When a (10-1) slab of La2IrGa [P2_1/m, no. 11] is calculated with r2SCAN+rVV10, the surface energy per unit area is 0.84 J m⁻².

When the (130) surface of Pd2AlO6 [Pbcn] is calculated with DFT-r2SCAN, the surface energy per unit area is 1.29 J m⁻².

When a (110) slab of ordered Sc0.5Al0.5N [Pna2_1, no. 33] is calculated with DFT-r2SCAN, the surface energy per unit area is 1.90 J m⁻².

When a (110) slab of MnFeCo2 [Fm-3m, no. 225] is calculated with DFT-r2SCAN, the surface energy per unit area is 2.58 J m⁻².

We ran DFT-r2SCAN on the (101) surface of Na3MgHP2O8 [P-1] (ending in half a plane of NaH over NaO) and found that its surface energy per unit area is 0.52 J m⁻².

When the (100) surface of V2Ga5 [P4/mbm] is calculated with DFT-r2SCAN, the surface energy per unit area is 1.47 J m⁻².

We ran DFT-r2SCAN on a (001) slab of Rb2BiMoO4(PO4) [Ibca, no. 73] (2 O termination above Mo) and found that its surface energy per unit area is 0.19 J m⁻².

We ran DFT-r2SCAN on a (103) slab of ThCr2Si2-type LaPd2As2 (Pd termination above As) and found that its surface energy per unit area is 0.67 J m⁻².

We ran DFT-PBEsol on a (001) slab of SrAgVTe3 [P2_1/m, no. 11] (thickness t = 9.4 Å) and found that its surface energy per unit area is 0.35 J m⁻².

When the (21-30) surface of Cs2PtSn3 [P-62m] is calculated with r2SCAN+rVV10 (remark: perhaps lowered by a distortion), the surface energy per unit area is 0.32 J m⁻².

We ran DFT-r2SCAN on a (100) slab of Ba2Ti3O8 [P4bm, no. 100] (remark: perhaps lowered by a distortion) and found that its surface energy per unit area is 0.76 J m⁻².

We ran r2SCAN+rVV10 on a (100) slab of Sr2Ga [C2/m, no. 12] and found that its surface energy per unit area is 0.42 J m⁻².